Computed values

crystal	space group	case	theory	result
tetragonal Ir3Si (101)/hexagonal Cd (10-10) interface	-	-	r2SCAN+rVV10	separation work 2.80 J/m²; smallest cross-interface atomic separation 2.71 Å; contact potential 1.22 eV
K2HfF4BrCl	Cm	at 1.5 GPa	HSE06	computed energy band gap 6.69 eV
ordered ZnS0.75Te0.25	P-4m2	substitutional mercury impurity at the zinc site (next to 4 S), 1 in 16	r²SCAN	computed largest energy gap near the Fermi level 1.423 eV; computed gap between the highest occupied and lowest unoccupied levels 1.423 eV
MoSi2-type Ti2Zn	-	-	PBEsol	electrical resistivity at 300 K 46.3 μΩ-cm